Simulation summary

Task: estimate the r²SCAN + SOC result for CB electrons in scotlandite (lead sulfite).
Answer: thermoelectric power (TEP) at 900 K with doping of 1e+18 per cubic centimetre -762 μV/K, thermoelectric power (TEP) at 900 K with doping of 1e+19 per cubic centimetre -564 μV/K, thermoelectric power (TEP) at 900 K with doping of 1e+20 per cubic centimetre -367 μV/K and thermoelectric power (TEP) at 900 K with doping of 1e+21 per cubic centimetre -183 μV/K

Q: What does r²SCAN + SOC give for CB electrons in tetragonal ordered CaMgGe<sub>0.5</sub>Si<sub>0.5</sub> in No. 99 (remark: The undoped crystal's own electrons and holes change the coefficient by 10 μV/K or more up to 10¹⁸ per cm³ at 300 K, up to 10¹⁹ at 600 K and up to 10²⁰ at 900 K, and the second set's often at heavier doping and lower temperature too. Those values, of which some even have their sign reversed, hang on the gap, and on giving electrons and holes the same relaxation time. r2SCAN usually makes a gap too narrow. HSE06 gives these bands a gap of 0.45 eV)?
A: The thermoelectric power (TEP) at 900 K with doping of 1e+18 per cubic centimetre is 43 μV/K, the thermoelectric power (TEP) at 900 K with doping of 1e+19 per cubic centimetre is 8 μV/K, the thermoelectric power (TEP) at 900 K with doping of 1e+20 per cubic centimetre is -197 μV/K and the thermoelectric power (TEP) at 900 K with doping of 1e+21 per cubic centimetre is -135 μV/K.

Q: What does HSE06 + SOC give for CB electrons in monoclinic LaNbO<sub>4</sub> (lanthanum niobate) in No. 13?
A: The thermoelectric power (TEP) at 900 K with doping of 1e+18 per cubic centimetre is -765 μV/K, the thermoelectric power (TEP) at 900 K with doping of 1e+19 per cubic centimetre is -567 μV/K, the thermoelectric power (TEP) at 900 K with doping of 1e+20 per cubic centimetre is -370 μV/K and the thermoelectric power (TEP) at 900 K with doping of 1e+21 per cubic centimetre is -180 μV/K.

Task: estimate the r²SCAN + SOC result for p-type transport in monoclinic Li<sub>2</sub>ZrF<sub>6</sub> (lithium hexafluorozirconate) in No. 15 (remark: The holes are so heavy that they may hop rather than move in bands, which the calculation assumes).
Answer: thermoelectric power (TEP) at 900 K with doping of 1e+18 per cubic centimetre 875 μV/K, thermoelectric power (TEP) at 900 K with doping of 1e+19 per cubic centimetre 676 μV/K, thermoelectric power (TEP) at 900 K with doping of 1e+20 per cubic centimetre 478 μV/K and thermoelectric power (TEP) at 900 K with doping of 1e+21 per cubic centimetre 281 μV/K

Q: What does r²SCAN + SOC give for p-type transport in orthorhombic In<sub>3</sub>VO<sub>7</sub> in No. 63?
A: The thermoelectric power (TEP) at 900 K with doping of 1e+18 per cubic centimetre is 831 μV/K, the thermoelectric power (TEP) at 900 K with doping of 1e+19 per cubic centimetre is 634 μV/K, the thermoelectric power (TEP) at 900 K with doping of 1e+20 per cubic centimetre is 436 μV/K and the thermoelectric power (TEP) at 900 K with doping of 1e+21 per cubic centimetre is 241 μV/K.

Q: What does r²SCAN + SOC give for holes in Sr3Si2P4 in C2/c (remark: The undoped crystal's own electrons and holes change the coefficient by 10 μV/K or more up to 10¹⁸ per cm³ at 900 K, and the second set's often at heavier doping and lower temperature too. Those values hang on the gap, and on giving electrons and holes the same relaxation time. r2SCAN usually makes a gap too narrow. HSE06 gives these bands a gap of 1.56 eV)?
A: The thermoelectric power (TEP) at 900 K with doping of 1e+18 per cubic centimetre is 651 μV/K, the thermoelectric power (TEP) at 900 K with doping of 1e+19 per cubic centimetre is 525 μV/K, the thermoelectric power (TEP) at 900 K with doping of 1e+20 per cubic centimetre is 328 μV/K and the thermoelectric power (TEP) at 900 K with doping of 1e+21 per cubic centimetre is 140 μV/K.

Task: estimate the r²SCAN + SOC result for p-type transport in monoclinic SrGa<sub>2</sub>SiO<sub>6</sub> in No. 15.
Answer: thermoelectric power (TEP) at 900 K with doping of 1e+18 per cubic centimetre 766 μV/K, thermoelectric power (TEP) at 900 K with doping of 1e+19 per cubic centimetre 568 μV/K, thermoelectric power (TEP) at 900 K with doping of 1e+20 per cubic centimetre 370 μV/K and thermoelectric power (TEP) at 900 K with doping of 1e+21 per cubic centimetre 179 μV/K

Task: estimate the HSE06 + SOC result for p-type transport in trigonal Cu<sub>3</sub>PO<sub>4</sub> (copper(I) phosphate) in No. 164.
Answer: thermoelectric power (TEP) at 900 K with doping of 1e+18 per cubic centimetre 862 μV/K, thermoelectric power (TEP) at 900 K with doping of 1e+19 per cubic centimetre 664 μV/K, thermoelectric power (TEP) at 900 K with doping of 1e+20 per cubic centimetre 466 μV/K and thermoelectric power (TEP) at 900 K with doping of 1e+21 per cubic centimetre 267 μV/K

Task: estimate the r²SCAN + SOC result for holes in orthorhombic Ag2SO4 in Fddd.
Answer: thermoelectric power (TEP) at 900 K with doping of 1e+18 per cubic centimetre 809 μV/K, thermoelectric power (TEP) at 900 K with doping of 1e+19 per cubic centimetre 611 μV/K, thermoelectric power (TEP) at 900 K with doping of 1e+20 per cubic centimetre 412 μV/K and thermoelectric power (TEP) at 900 K with doping of 1e+21 per cubic centimetre 215 μV/K

Task: estimate the r²SCAN + SOC result for p-type transport in monoclinic Bi<sub>2</sub>Ge<sub>3</sub>S<sub>6</sub> in No. 12 (remark: The undoped crystal's own electrons and holes change the coefficient by 10 μV/K or more up to 10¹⁸ per cm³ at 300 K, up to 10¹⁹ at 600 K and up to 10²⁰ at 900 K, and the second set's often at heavier doping and lower temperature too. Those values, of which some even have their sign reversed, hang on the gap, and on giving electrons and holes the same relaxation time. r2SCAN usually makes a gap too narrow. HSE06 gives these bands a gap of 0.38 eV).
Answer: thermoelectric power (TEP) at 900 K with doping of 1e+18 per cubic centimetre -52 μV/K, thermoelectric power (TEP) at 900 K with doping of 1e+20 per cubic centimetre 170 μV/K and thermoelectric power (TEP) at 900 K with doping of 1e+21 per cubic centimetre 79 μV/K

Task: estimate the r²SCAN + SOC result for p-type transport in cubic Tl<sub>2</sub>TeCl<sub>6</sub> in No. 225.
Answer: thermoelectric power (TEP) at 900 K with doping of 1e+18 per cubic centimetre 794 μV/K, thermoelectric power (TEP) at 900 K with doping of 1e+19 per cubic centimetre 595 μV/K, thermoelectric power (TEP) at 900 K with doping of 1e+20 per cubic centimetre 396 μV/K and thermoelectric power (TEP) at 900 K with doping of 1e+21 per cubic centimetre 192 μV/K

Q: What does r²SCAN + SOC give for holes in Ba2Si3O8 in P21/c (remark: The holes are so heavy that they may hop rather than move in bands, which the calculation assumes)?
A: The thermoelectric power (TEP) at 900 K with doping of 1e+18 per cubic centimetre is 832 μV/K, the thermoelectric power (TEP) at 900 K with doping of 1e+19 per cubic centimetre is 633 μV/K, the thermoelectric power (TEP) at 900 K with doping of 1e+20 per cubic centimetre is 435 μV/K and the thermoelectric power (TEP) at 900 K with doping of 1e+21 per cubic centimetre is 238 μV/K.

Q: What does HSE06 + SOC give for CB electrons in monoclinic TlAlF<sub>4</sub> (thallium tetrafluoroaluminate) in No. 15?
A: The thermoelectric power (TEP) at 900 K with doping of 1e+18 per cubic centimetre is -722 μV/K, the thermoelectric power (TEP) at 900 K with doping of 1e+19 per cubic centimetre is -524 μV/K, the thermoelectric power (TEP) at 900 K with doping of 1e+20 per cubic centimetre is -326 μV/K and the thermoelectric power (TEP) at 900 K with doping of 1e+21 per cubic centimetre is -139 μV/K.

Task: estimate the HSE06 + SOC result for p-type transport in orthorhombic SnO (tin monoxide) in No. 57.
Answer: thermoelectric power (TEP) at 900 K with doping of 1e+18 per cubic centimetre 793 μV/K, thermoelectric power (TEP) at 900 K with doping of 1e+19 per cubic centimetre 595 μV/K, thermoelectric power (TEP) at 900 K with doping of 1e+20 per cubic centimetre 397 μV/K and thermoelectric power (TEP) at 900 K with doping of 1e+21 per cubic centimetre 201 μV/K

Q: What does HSE06 + SOC give for p-type transport in orthorhombic Ga<sub>5</sub>P<sub>3</sub>Se<sub>3</sub> in No. 25?
A: The thermoelectric power (TEP) at 900 K with doping of 1e+18 per cubic centimetre is 626 μV/K, the thermoelectric power (TEP) at 900 K with doping of 1e+19 per cubic centimetre is 428 μV/K, the thermoelectric power (TEP) at 900 K with doping of 1e+20 per cubic centimetre is 232 μV/K and the thermoelectric power (TEP) at 900 K with doping of 1e+21 per cubic centimetre is 61 μV/K.

Q: What does HSE06 + SOC give for CB electrons in cubic TaRuAs in No. 216?
A: The thermoelectric power (TEP) at 900 K with doping of 1e+18 per cubic centimetre is -640 μV/K, the thermoelectric power (TEP) at 900 K with doping of 1e+19 per cubic centimetre is -445 μV/K, the thermoelectric power (TEP) at 900 K with doping of 1e+20 per cubic centimetre is -258 μV/K and the thermoelectric power (TEP) at 900 K with doping of 1e+21 per cubic centimetre is -128 μV/K.